Cr3 In1 Mn2 Se8 (R$\bar{3}$m) by r2SCAN meta-GGA -> specific heat capacity at constant volume c$_{V}$ (T = 298 K) 0.325 J/(g K)
Cl1 Er1 O3 Se1 (Pnma) by r2SCAN meta-GGA -> specific heat capacity at constant volume c$_{V}$ (T = 298 K) 0.365 J/(g K)